First-principles data

Calculations on Au<sub>2</sub>Ir (I4/mmm) with DFT (r2SCAN) yield a density of 19.77 g/cm³, a mean distance to the nearest neighbour of 2.793 Å, a lattice constant a of 2.793 Å, a lattice constant c of 12.62 Å and a mean distance from the Au site to its 12 nearest neighbours of 2.868 Å.

Calculations on CdMg<sub>4</sub>Te<sub>5</sub> (P3m1) with r2SCAN+rVV10 yield a mean phonon frequency (Mg) of 227 cm-1, a mean phonon frequency (Cd) of 96 cm-1 and a mean phonon frequency (Te) of 95 cm-1.

Calculations on O<sub>5</sub>Sr<sub>2</sub>Ti<sub>2</sub> (Cc) with r2SCAN+U yield a net magnetic moment of 0.22 μB/atom.

Calculations on the (001) AgCr<sub>8</sub>Ir<sub>4</sub>Mg<sub>2</sub>Pd<sub>9</sub> surface (P4/mmm) with DFT (r2SCAN) (remark: on the Mg2PdAg side of (001), C next to Pd, O to Ag and Mg) yield a barrier to splitting adsorbed CO2 in r2SCAN of 0.85 eV, a transition-state energy for splitting CO2 in r2SCAN of 0.00 eV and an energy of CO2's fragments side by side in r2SCAN of -0.54 eV.

With r2SCAN+rVV10, we obtain for Sb-121 Moessbauer spectrometry of AsSbSr<sub>2</sub>Zn (Cmc2<sub>1</sub>) an isomer shift against InSb (Sb) of 1.14 mm/s, a quadrupole coupling (Sb) of 9.99 mm/s, a field gradient Vzz (Sb) of -22.8 ×10²¹ V/m² and a field gradient's asymmetry (Sb) of 0.68.

With DFT (r2SCAN), we obtain for Ho2HfS5 (Pnma) a mean Bader basin volume (Ho) of 14.9 Å³, a mean Bader basin volume (Hf) of 12.1 Å³ and a mean Bader basin volume (S) of 23.6 Å³.

Calculations on GaO<sub>5</sub>SrTe (C2/c) with DFT (r2SCAN) yield a mean Bader charge (Sr) of 1.67 e, a mean Bader charge (Ga) of 1.91 e, a mean Bader charge (Te) of 2.90 e and a mean Bader charge (O) of -1.30 e.

With r2SCAN with HSE06 band edges, we obtain for a Li-for-Ca substitution in CaF<sub>2</sub> (Pnma) a transition level above valence band (+1/0) of 0.59 eV, a transition level below conduction band (+1/0) of 9.43 eV, a transition level above valence band (0/-1) of 1.23 eV and a transition level below conduction band (0/-1) of 8.79 eV.

With DFT (r2SCAN), we obtain for RuV<sub>2</sub> (I4/mmm) a shear modulus of 113 GPa, a Young's modulus of 296 GPa, a Poisson ratio of 0.30, a density of 8.52 g/cm³, a hydrostatic bulk modulus of 253 GPa and a universal anisotropy index of 0.18.

With a dielectric-dependent hybrid+SOC, we obtain for the LaSc<sub>0.75</sub>Al<sub>0.25</sub>O<sub>3</sub>–Y<sub>0.5</sub>La<sub>0.5</sub>ScO<sub>3</sub> heterointerface on a (001) GdScO<sub>3</sub> substrate (remark: this method failed a lab check: barrier for electrons) an electron barrier from the first layer into the second of 0.012 eV.

With DFT (r2SCAN), we obtain for Mg2Tl (P-62m) a permittivity at 633 nm (ε1) of -24 and a permittivity at 633 nm (ε2) of 40.

Calculations on the (001) surface of TlAgS (Pnma) (ending in Ag over S) with DFT (r2SCAN) yield a surface energy of 0.25 J/m2.

Calculations on Br<sub>4</sub>S<sub>9</sub>V<sub>4</sub> (P4/nmm) with r2SCAN+rVV10 shifted to the HSE06 gap yield a refractive index at 589 nm (across c) of 3.00 and a refractive index at 589 nm (along c) of 2.36.

With rMGGAC, we obtain for COSe (R3m) (at the lattice parameters of COS) a calculated band gap of 4.67 eV.

With DD-RSH-CAM, we obtain for a Se monovacancy in Se<sub>2</sub>Si (I-42d) a transition level above valence band (+2/0) of 0.94 eV, a transition level below conduction band (+2/0) of 2.76 eV, a transition level above valence band (0/-1) of 2.77 eV, a transition level below conduction band (0/-1) of 0.93 eV, a transition level above valence band (-1/-2) of 2.95 eV and a transition level below conduction band (-1/-2) of 0.75 eV.

With r2SCAN+rVV10, we obtain for rock-salt LuTe (Fm-3m) a states at the Fermi level of 0.53 per eV per atom.

With DFT (r2SCAN), we obtain for HfMo<sub>4</sub>Ta (Cmmm) (at the lattice parameters of TiTaMo<sub>4</sub>) a density of states within about 0.2 eV of the Fermi level of 0.479 states/eV per atom, a Drude plasma energy (mean over directions) of 6.777 eV and a resistivity times mean free path, ρλ (mean over directions) of 8.636 10⁻¹⁶ Ω m².

With r2SCAN with HSE06 band edges, we obtain for Ir on Si's site in diamond cubic Si (Fd-3m) a zero phonon line (electron capture at charge +1) of 0.60 eV, a relaxation energy (electron capture at charge +1) of 0.17 eV, a mean phonon energy (electron capture at charge +1) of 35 meV, a lower bound on the Huang Rhys factor (electron capture at charge +1) of 4.8, a classical barrier to nonradiative capture (electron capture at charge +1) of 0.29 eV and an emission peak if radiative (electron capture at charge +1) of 0.44 eV.

With DFT (LDA), we obtain for BaO<sub>3</sub>Ti (P2<sub>1</sub>/m) a hole mass (harmonic mean over directions) of 1.740 m_e.

Calculations on Li2H4TeO6 (C2/c) with r2SCAN+rVV10 yield a volume of 8.2 Å³/atom.

With r2SCAN+rVV10, we obtain for A15 W(110) on top of Au(110) a work of separation of 4.26 J/m², a shortest distance across of 2.67 Å and a contact potential of -0.91 eV.

Calculations on Cl<sub>6</sub>IRb (C2/c) with r2SCAN+rVV10 yield a nearest neighbours (I–Cl) of 2.49 Å and a nearest neighbours (Rb–Cl) of 3.50 Å.

With DFT (r2SCAN), we obtain for Al<sub>2</sub>PtZn (Cmcm) an elastic constant (C44) of 53.4 GPa, an elastic constant (C55) of 77.9 GPa and an elastic constant (C66) of 70.7 GPa.

Calculations on the TaNi<sub>2</sub>Te<sub>3</sub> bilayer with r2SCAN+rVV10 yield a normal stiffness of 54.7 GPa/nm, a shear stiffness of 15.3 GPa/nm and a gap between the layers' outermost nuclei of 3.13 Å.